Calculations on electrons in LuBi3O6 (space group R-3) with HSE06 + SOC yield a Seebeck coefficient S at T = 600 K and doping concentration 1e+18 cm⁻³ of -697 μV/K, a Seebeck coefficient S at T = 600 K and doping concentration 1e+19 cm⁻³ of -499 μV/K, a Seebeck coefficient S at T = 600 K and doping concentration 1e+20 cm⁻³ of -302 μV/K and a Seebeck coefficient S at T = 600 K and doping concentration 1e+21 cm⁻³ of -114 μV/K.
Calculations on orthorhombic thallium gold plutonium selenide (TlAuPuSe3) (space group Cmcm) with HSE06 hybrid DFT yield a calculated bandgap energy of 0.21 eV.
With r2SCAN meta-GGA, we obtain for monoclinic Ag-In-Ga compound Ag7In2Ga2 (space group C2/m) a magnitude of the Ga quadrupole coupling constant of 20.5 MHz and a highest Ga NQR frequency of 10.3 MHz.
Calculations on hexagonal cesium lutetium selenide (CsLuSe2) (space group P63/mmc) with r²SCAN+rVV10 yield a nearest-neighbour Lu–Se distance of 2.83 Å and a nearest-neighbour Cs–Se distance of 3.54 Å.
With r²SCAN+U, we obtain for tetragonal rubidium copper nickel chloride (Rb2CuNiCl6) (space group I4/mmm) an effective mass of conduction electrons within the a–b plane of 2.5 m₀ and a m_e* along c of 14 m₀.
Calculations on orthorhombic Cu2MgGeSe4 (space group Pmn21) with r2SCAN meta-GGA yield a net magnetic moment μ of 0.00 μ_B/atom.
Calculations on rhombohedral Mn-Co compound Mn2Co5 (space group R-3m) with DFT (PBEsol) yield a V/N of 10.3 Å³ per atom.
Calculations on tetragonal lanthanum platinum arsenide (LaPt2As2) (space group I4/mmm) with r2SCAN meta-GGA yield an optical absorption per unit volume of a small spherical particle in water between 400 and 700 nm of 19 μm²/μm³ and an optical absorption per unit volume of a small spherical particle in water between 700 and 1350 nm of 6.3 μm²/μm³.